First-principles data

CN2Zn (space group I-4m2, No. 119)
functional: r²SCAN+rVV10
formation enthalpy: -0.16 eV atom⁻¹

Pt2ScZn3 (space group P6/mmm, No. 191)
functional: DFT-r2SCAN
formation enthalpy: -0.72 eV atom⁻¹

Cs4FeSe4 (space group P4_2/nmc, No. 137)
functional: r²SCAN+rVV10
formation enthalpy: -1.09 eV atom⁻¹

Cu3O6Pt (space group P1, No. 1)
functional: r²SCAN+U
formation enthalpy: -0.60 eV atom⁻¹

beta-LiNaO4S
functional: DFT-r2SCAN
formation enthalpy: -2.01 eV atom⁻¹

BCCo2Pt2Y4 (space group I4/mmm, No. 139)
functional: DFT-r2SCAN
formation enthalpy: -0.62 eV atom⁻¹

Fe2K2NpO6 (space group Cm, No. 8)
functional: r²SCAN+U
formation enthalpy: -2.15 eV atom⁻¹

GaSeS (space group P-1)
functional: rVV10
formation enthalpy: -0.50 eV atom⁻¹

PbWF5 (space group C2/c)
functional: r²SCAN+U
formation enthalpy: -2.50 eV atom⁻¹

Ag2Rb2Se4Ti (space group C222, No. 21)
functional: DFT-r2SCAN
formation enthalpy: -1.09 eV atom⁻¹

ordered CdSe0.8S0.2 (space group P3m1, No. 156)
functional: r²SCAN+rVV10
formation enthalpy: -0.73 eV atom⁻¹

As4Co3Ni (space group Pm, No. 6)
functional: DFT-r2SCAN
formation enthalpy: -0.20 eV atom⁻¹

GeHfO4 (space group I4_1/amd, No. 141)
functional: DFT-r2SCAN
formation enthalpy: -2.81 eV atom⁻¹

PoO3 (space group R-3c)
functional: DFT-r2SCAN
formation enthalpy: -0.46 eV atom⁻¹

MgCo5MnO12 (space group P1)
functional: r²SCAN+U+rVV10
formation enthalpy: -1.29 eV atom⁻¹

Bi4Br9Ca12K3Se3 (space group R32, No. 155)
functional: DFT-r2SCAN
formation enthalpy: -1.81 eV atom⁻¹

FeGeNb (space group Pnma, No. 62)
functional: DFT-r2SCAN
formation enthalpy: -0.36 eV atom⁻¹

Al2Ge3Hf4Si (space group Cm, No. 8)
functional: DFT-PBEsol
formation enthalpy: -0.60 eV atom⁻¹

CaO3Si (space group P2_12_12_1, No. 19)
functional: DFT-r2SCAN
formation enthalpy: -3.20 eV atom⁻¹
experimental value: CaO3Si (wollastonite, P-1): formation enthalpy -1630 kJ/mol (298 K, derived from reaction equilibria, phase equilibrium experiments)

BiO2Y2 (space group I4/mmm, No. 139)
functional: DFT-PBEsol
formation enthalpy: -2.77 eV atom⁻¹

AuCu6Ga (space group P-6m2, No. 187)
functional: DFT-r2SCAN
formation enthalpy: -0.06 eV atom⁻¹

TaZn3 (space group Pm-3m, No. 221)
functional: DFT-r2SCAN
formation enthalpy: -0.11 eV atom⁻¹

CoNi2Ti (space group Amm2, No. 38)
functional: DFT-r2SCAN
formation enthalpy: -0.34 eV atom⁻¹

CdGa2Zr (space group P4/mmm, No. 123)
functional: DFT-r2SCAN
formation enthalpy: -0.42 eV atom⁻¹

Pu2Ni17 (space group P63/mmc)
functional: DFT-r2SCAN
formation enthalpy: -0.11 eV atom⁻¹

Mn3Pb (space group Pm-3m, No. 221)
functional: DFT-HSE06
remark: not the ground state
formation enthalpy: 0.14 eV atom⁻¹

Ag6Zn3In (space group P21/m)
functional: DFT-r2SCAN
formation enthalpy: -0.02 eV atom⁻¹

rhombohedral O3V2
functional: DFT-HSE06
remark: doubtful: it includes the strain energy of another functional's geometry
formation enthalpy: -2.81 eV atom⁻¹
experimental value: formation enthalpy -296 kcal/mol, or -2.57 eV/atom (298 K)

In3BP4 (space group P-4m2)
functional: PET-OMAD-S (machine-learned potential)
formation enthalpy: 0.01 eV atom⁻¹

Al3Pt4SnY2 (space group P-4m2, No. 115)
functional: DFT-r2SCAN
formation enthalpy: -1.12 eV atom⁻¹

MnRbS2 (space group I-4m2, No. 119)
functional: PET-OMat-S (machine-learned potential)
remark: not the ground state
formation enthalpy: -0.78 eV atom⁻¹

Ga6Y5 (space group Cmmm, No. 65)
functional: DFT-r2SCAN
formation enthalpy: -0.77 eV atom⁻¹